{"formula": "non-crystalline (SnO₂)₀.₄(ZnO)₀.₄(GeO₂)₀.₂", "xc": "r²SCAN+rVV10", "remark": "a learned potential made the glass", "gravimetric density [g/cm^3]": 5.762, "E-modulus [GPa]": 107, "mean coordination of the cations": 4.98, "avg. bond length [Å]": 1.989, "energy of formation ΔEf [eV atom⁻¹]": -1.69}
{"formula": "AuBaGe", "sg": "P6₃/mmc", "xc": "r2SCAN meta-GGA", "real part of the dielectric function at 633 nm": -2.6, "absorptive part ε2 of the complex permittivity for 633 nm light": 12}
{"formula": "AgSr₂F₆", "sg": "P1̄", "xc": "r2SCAN meta-GGA", "elastic constant C45 [GPa]": 6.3, "elastic constant C46 [GPa]": -2.4, "elastic constant C56 [GPa]": -1.1}
{"formula": "W₂Nb₃", "sg": "R3̄m", "xc": "HSE06 hybrid DFT", "lowest ω_opt(Γ) (< 0 if imaginary) [cm⁻¹]": 147.2}
{"formula": "HfMoSn3Se10", "sg": "Cm", "case": "sheet, 1 layer", "xc": "rVV10", "energy of cleavage [J/m²]": 0.40}
{"formula": "Ta₂CaBaO₇", "sg": "Immm", "case": "positive charge carriers (holes)", "xc": "r²SCAN + spin-orbit coupling", "thermopower S with 1e+18 carriers/cm³ at 300 K [uV/K]": 658, "thermopower S with 1e+19 carriers/cm³ at 300 K [uV/K]": 460, "thermopower S with 1e+20 carriers/cm³ at 300 K [uV/K]": 260, "thermopower S with 1e+21 carriers/cm³ at 300 K [uV/K]": 51}
{"formula": "α-HgI₂", "case": "(001) surface, I termination above Hg", "xc": "r²SCAN+rVV10", "out-of-plane displacement of outer iodine atoms (positive away from the slab centre) [Å]": 0.03}
{"formula": "TcTaSi", "sg": "P6̄2m", "xc": "r2SCAN meta-GGA", "average net Bader charge per Ta atom [e]": 1.23, "average net Bader charge per Tc atom [e]": -0.60, "average net Bader charge per Si atom [e]": -0.63}
{"formula": "Ta4SiSe8", "sg": "F-43m", "xc": "r2SCAN meta-GGA", "L*": 65, "a* coordinate in CIELAB color space": 3, "CIELAB b*": -1, "CIELAB chroma C*": 4}
{"formula": "CuRbBr₃", "sg": "I4/mmm", "xc": "r²SCAN+U+rVV10", "number of 4p electrons per rubidium atom in filled states": 6.0, "occupied Rb 4p band center relative to the Fermi level [eV]": -9.77, "number of 3d electrons per copper atom in filled states": 9.6, "occupied Cu 3d band center relative to the Fermi level [eV]": -3.19, "number of 4p electrons per bromine atom in filled states": 5.5, "occupied Br 4p band center relative to the Fermi level [eV]": -2.12}
{"formula": "Cs₃LaAs₂O₈", "sg": "P3̄m1", "xc": "r2SCAN meta-GGA", "average Bader volume per Cs atom [Å³]": 35.0, "average Bader volume per La atom [Å³]": 18.9, "average Bader volume per As atom [Å³]": 7.7, "average Bader volume per O atom [Å³]": 18.0}
{"formula": "Au₄AgMg₂Ca", "sg": "R3̄m", "xc": "r2SCAN meta-GGA", "elastic constant C11 [GPa]": 124, "elastic constant C12 [GPa]": 69.3, "elastic constant C13 [GPa]": 46.4, "elastic constant C33 [GPa]": 43.2, "elastic constant C44 [GPa]": 21.8, "elastic constant C14 [GPa]": -18.1}
{"formula": "TiZrHf", "sg": "P6̄m2", "xc": "r2SCAN meta-GGA", "unscreened intraband plasma energy [eV]": 3.13, "lowest bulk plasmon energy [eV]": 8.69, "solar absorptance at zero transmittance [%]": 40, "visible light transmission (VLT) through a 10 nm film [%]": 17, "spectral extent of optical hyperbolicity [eV]": 0.00, "avg. Im ε_inter for λ from 800 to 2500 nm": 46}
{"formula": "YPO₄(100) (I4₁/amd) on Ge₂As₂Te₅(0001) (P3̄m1)", "xc": "r²SCAN+rVV10", "work of separation per unit area [J/m²]": 0.34, "closest atomic contact across the interface [Å]": 3.06, "interface dipole barrier [eV]": 0.08}
{"formula": "Bi3InTe4", "sg": "I4/mmm", "xc": "r²SCAN+rVV10", "Fermi-level DOS including spin-orbit effects [per eV per atom]": 0.44}
{"formula": "RhTa₂Se₆", "sg": "C2/m", "xc": "r²SCAN+rVV10", "ε2 at 3 eV excluding the intraband (Drude) term": 11, "ε2 at 5 eV excluding the intraband (Drude) term": 9.6}
{"formula": "Cu₂IrY₆", "sg": "Immm", "xc": "r2SCAN meta-GGA", "optical absorption per unit volume of a small spherical particle in water between 400 and 700 nm [μm²/μm³]": 19, "optical absorption per unit volume of a small spherical particle in water between 700 and 1350 nm [μm²/μm³]": 5.3}
{"formula": "Rb₂SiF₆", "sg": "Fm3̄m", "case": "positive charge carriers (holes)", "xc": "r²SCAN + spin-orbit coupling", "remark": "The holes are so heavy that they may hop rather than move in bands, which the calculation assumes", "thermopower S with 1e+18 carriers/cm³ at 600 K [uV/K]": 900, "thermopower S with 1e+19 carriers/cm³ at 600 K [uV/K]": 701, "thermopower S with 1e+20 carriers/cm³ at 600 K [uV/K]": 503, "thermopower S with 1e+21 carriers/cm³ at 600 K [uV/K]": 303}
{"formula": "AuSrBaAs", "sg": "F4̄3m", "xc": "r²SCAN+rVV10 and r²SCAN", "elastic constant C11 [GPa]": 93.4, "elastic constant C12 [GPa]": 20.9, "elastic constant C44 [GPa]": 19.7}
{"formula": "In₄K₄As₃P", "sg": "P1", "xc": "HSE06 hybrid DFT", "mh* (harmonic average over directions) [m₀]": 0.731, "energy of mixing ΔE_mix (reference states: KInP and KInAs, both in space group C2/m) [meV per atom]": 1.285}
{"formula": "ZnAg₂GeSe₂Te₂", "sg": "C2", "xc": "HISS", "computed lowest direct band-gap energy E_dir [eV]": 0.999, "mh* (harmonic average over directions) [m₀]": 0.262}
{"formula": "TiMg₆O₈", "sg": "Fm3̄m", "case": "magnesium self-interstitial, under the most favorable growth conditions for the defect", "xc": "r²SCAN with HSE06 band edges", "remark": "further charges may be stable", "defect formation energy at mid-gap [eV]": -3.05}
{"formula": "β-Al0.5Ga1.5O3/β-Al0.5In0.25Ga1.25O3 on β-Ga2O3(010)", "xc": "a dielectric-dependent hybrid + spin-orbit coupling", "conduction band step from the first layer to the second layer [eV]": -0.234, "computed bandgap of the first layer [eV]": 5.44, "computed bandgap of the second layer [eV]": 5.17}
{"formula": "banalsite (Al₄BaNa₂Si₄O₁₆)", "sg": "Iba2", "xc": "r2SCAN meta-GGA", "rms displacement u_rms of Na along [100] at T = 298 K [Å]": 0.135, "rms displacement of Na along the b axis at 298 K [Å]": 0.107, "√⟨u_c²⟩ of Na at 298 K [Å]": 0.120, "rms displacement u_rms of Ba along [100] at T = 298 K [Å]": 0.102, "rms displacement of Ba along the b axis at 298 K [Å]": 0.075, "√⟨u_c²⟩ of Ba at 298 K [Å]": 0.078}